Crystal; Space group; Functional; Result
tetragonal Pt15ZnSn4; No. 123; r²SCAN; "unit cell volume 319.8 Å³; number of atoms in the cell 20"
cubic Pt3AuAl8; No. 221; EAM (force field); unit cell volume (12 atoms) 210.0 Å³
cubic TiFe5; No. 216; PBE; "unit cell volume (Z = 4) 298.6 Å³; volume per atom 12.44 Å³"
tetragonal La3LuAu4O4; No. 107; PBEsol; unit cell volume (24 atoms) 457.2 Å³
ilmenite-type SnTiO3; -; PBEsol; "unit cell volume (hexagonal axes, Z = 6) 458.7 Å³; volume per atom 15.29 Å³"
orthorhombic TbNiGe2; No. 63; PBEsol; unit cell volume (Z = 4) 276.3 Å³
cubic Nb3Se; No. 223; GFN1-xTB (tight binding); "unit cell volume 151.8 Å³; number of atoms in the cell 8"
cubic In8As7P; No. 216; r2SCAN+rVV10; "unit cell volume 1777 Å³; number of formula units Z 4; volume per atom 27.77 Å³"
NaO; P-62m; PBEsol+D3; "unit cell volume 144.4 Å³; number of atoms in the cell 12"
MnGeAs2; I-42d; LDA; "unit cell volume 343.2 Å³; number of formula units Z 4"
tetragonal Zr8SiGe3; No. 89; r²SCAN; "unit cell volume 238.6 Å³; number of formula units Z 1"
Heusler LiPd2Ge; -; r²SCAN; unit cell volume (Z = 4) 218.7 Å³
orthorhombic GdSBr; No. 59; r2SCAN+rVV10; "unit cell volume 178.1 Å³; number of atoms in the cell 6"
orthorhombic NiPtS2; No. 53; r2SCAN+rVV10; "unit cell volume (8 atoms) 135.4 Å³; volume per atom 16.93 Å³"
LiVF6; Fm-3m; PET-MAD-S 1.6 (machine-learned potential); "unit cell volume 435.1 Å³; number of formula units Z 4"
Pt2CuAl3; P4/mmm; r2SCAN+SOC; unit cell volume (6 atoms) 83.59 Å³
monoclinic NiCu2; No. 12; EAM (force field); "unit cell volume 139.2 Å³; number of formula units Z 4"
trigonal In2Sn2S5; No. 164; r2SCAN+rVV10; "unit cell volume 221.7 Å³; number of atoms in the cell 9"
ReBe2; Fd-3m; PBEsol; "unit cell volume 231.6 Å³; number of atoms in the cell 24"
CuAlS2; P63/mmc; r²SCAN; unit cell volume (8 atoms) 148.0 Å³
SiSb2S4; R-3m; rev-vdW-DF2; "unit cell volume (hexagonal axes) 470.6 Å³; number of atoms in the cell 21; volume per atom 22.41 Å³"
cubic Sr2PdAu; No. 225; r²SCAN; "unit cell volume (16 atoms) 424.8 Å³; volume per atom 26.55 Å³"
Ho2Co3Si5; Ibam; PBE; "unit cell volume (Z = 4) 589.6 Å³; volume per atom 14.74 Å³"
triclinic C11H7ClO3; No. 2; r2SCAN+rVV10; unit cell volume (44 atoms) 439.1 Å³